rhombohedral Pt2Si3 in No. 160 by r2SCAN meta-GGA -> magnetic moment 0.00 μB/formula unit
Zn2MnWO6 in P21/c by r2SCAN+U -> net moment 0.00 μB/formula unit
hexagonal ScPdSn in No. 190 by r2SCAN meta-GGA -> magnetic moment 0.00 μB per formula unit
hexagonal KPtTl in No. 194 by DFT (PBE) -> magnetic moment 0.00 μB per formula unit
tetragonal SrCdF4 in No. 123 by r2SCAN meta-GGA -> magnetic moment per formula unit 0.00 μB
cubic FePt in No. 221 by DFT (PBEsol) (remark: not the ground state) -> magnetic moment per formula unit 3.42 μB
orthorhombic CaCd2 in No. 74 by r2SCAN meta-GGA -> total magnetic moment 0.00 μB per formula unit
monoclinic ScMnCl5 in No. 15 by DFT (PBEsol) (remark: other calculations of this phase find no net moment) -> total magnetic moment per formula unit 5.00 Bohr magnetons